Computed values

## Mn2Ni3GeO8 [R3m, #160]
r2SCAN+U results
cell volume (hexagonal axes, 42 atoms): 433.0 Å³
volume per atom: 10.31 Å³

## KCe2FeO6 [R-3]
CHGNet 0.3.0+D3(BJ) (machine-learned potential) results
cell volume (hexagonal axes): 465.4 Å³
number of atoms in the cell: 30

## WVS3Se [P3m1, #156]
PBE+D3(BJ) results
cell volume (6 atoms): 105.0 Å³

## CdZnTe2 [R3m]
AM05 results
cell volume (hexagonal axes): 381.9 Å³
number of atoms in the cell: 12
volume per atom: 31.83 Å³

## Ti2ZrVGe2 [P-4m2]
DFT (LDA) results
cell volume: 94.98 Å³
number of formula units Z: 1

## TaIn3O7 [P-1, #2]
HSEsol results
cell volume: 262.9 Å³
number of formula units Z: 2
volume per atom: 11.95 Å³

## Mn4PbSe2Te3 [I-4m2, #119]
DFT-PBEsol results
cell volume: 599.0 Å³
number of atoms in the cell: 20
volume per atom: 29.95 Å³

## Ga2InP3 [I-4m2, #119]
DFT (LDA) results
cell volume: 258.0 Å³
number of atoms in the cell: 12

## Hf2OS3 [Pnma]
r2SCAN+rVV10 results
cell volume (Z = 4): 448.8 Å³

## Al2OSe2 [P-3m1, #164]
DFT-HSE06 results
cell volume: 119.7 Å³
number of atoms in the cell: 5
volume per atom: 23.93 Å³

## SnIn2Br6 [P-1, #2]
r2SCAN+rVV10 results
cell volume: 323.0 Å³
number of formula units Z: 1

## InTe [Fm-3m, #225]
DFT-r2SCAN results
cell volume (8 atoms): 241.8 Å³

## GaRh6Sc5 [Immm, #71]
DFT-PBEsol results
cell volume: 374.7 Å³
number of atoms in the cell: 24

## In2Ba3O4S2 [I4/mmm, #139]
SevenNet-0 (machine-learned potential) results
cell volume (22 atoms): 456.1 Å³
volume per atom: 20.73 Å³

## YLu [R-3m, #166]
DFT-PBEsol results
cell volume (hexagonal axes): 173.7 Å³
number of formula units Z: 3
volume per atom: 28.94 Å³

## CoNi2Se4 [Fd-3m, #227]
DFT-r2SCAN results
cell volume: 1015 Å³
number of atoms in the cell: 56